Simulation summary

Y2GeI2 [R-3m, no. 166] by optB86b-vdW → formation energy per atom -1.30 eV atom⁻¹
CrB-type NiB, at 9 GPa by DFT (PBEsol) → DOS within ~0.2 eV of EF 0.271 states/eV per atom, mean Fermi speed 4.937 10⁵ m/s, Drude plasma energy ħω_p averaged over directions 5.034 eV, product of resistivity and electron mean free path, averaged over directions 10.75 10⁻¹⁶ Ω m²